According to DFT-r2SCAN, CsNpTaO6 (Imma) has a formation energy from the elements of -2.98 eV/atom.
According to DFT-PBEsol, La2CrCo3P4 (P-4m2) has a formation energy from the elements of -0.99 eV/atom.
According to DFT-r2SCAN, CaNiAs (#109) has a formation energy from the elements of -0.90 eV/atom.
According to AM05, Pb3SiGe4 (#38) has a formation energy from the elements of 0.30 eV/atom.
At the DFT-r2SCAN level, MgPd3B (#127) shows a formation energy from the elements of -0.46 eV/atom.
According to r2SCAN+rVV10, Zr8N2O (#12) has a formation energy from the elements of -1.35 eV/atom.
At the vdW-DF3-opt1 level, PtPd2Ag3 (#164) (remark: doubtful: it includes the strain energy of another functional's geometry) shows a formation energy from the elements of -0.02 eV/atom.
At the DFT-r2SCAN level, TlV5Se8 (#8) shows a formation energy from the elements of -0.95 eV/atom.
According to r2SCAN+rVV10, BaSr5Po6 (C2/m) has a formation energy from the elements of -1.77 eV/atom.
At the B3LYP level, CsLaP4O12 (#4) shows a formation energy from the elements of -2.65 eV/atom.
According to BLYP, Nb6CN2 (#162) has a formation energy from the elements of -0.86 eV/atom.
At the SCAN level, silver metaantimonate (#63) shows a formation energy from the elements of -1.01 eV/atom.
At the DFT-HSE06 level, LaZnSi (#187) shows a formation energy from the elements of -0.71 eV/atom.
According to optB88-vdW, InAlBAs3 (#31) (remark: doubtful: it includes the strain energy of another functional's geometry) has a formation energy from the elements of -0.10 eV/atom.
At the DFT (LDA) level, TaNbN (#129) shows a formation energy from the elements of -0.98 eV/atom.
According to DFT-r2SCAN, Ga4Ge3 (#12) has a formation energy from the elements of 0.06 eV/atom.
According to r2SCAN+rVV10, C11H10N2O6 (P-1) has a formation energy from the elements of -0.29 eV/atom.
At the revPBE level, chalcopyrite zinc germanium diphosphide (#122) shows a formation energy from the elements of -0.23 eV/atom. In experiments on it, the formation enthalpy is -96.7 kJ/mol.
According to PET-MAD-S 1.6 (machine-learned potential), HfSnPt2Se8 (#10) (remark: doubtful: it includes the strain energy of another functional's geometry) has a formation energy from the elements of -0.66 eV/atom.
At the r2SCAN+rVV10 level, Y3Te4 (#12) shows a formation energy from the elements of -1.68 eV/atom.
According to DFT-r2SCAN, Pb3Hf2TiO9 (#156) has a formation energy from the elements of -2.68 eV/atom.
At the DFT-r2SCAN level, Cs5SiBiAs2 (#62) shows a formation energy from the elements of -0.54 eV/atom.
According to DFT-PBEsol, MoWPt4 (#47) ((1,1) superlattice) has a formation energy from the elements of -0.38 eV/atom.
At the r2SCAN-L level, TaNbSb2 (Pmm2) (remark: doubtful: it includes the strain energy of another functional's geometry) shows a formation energy from the elements of -0.06 eV/atom.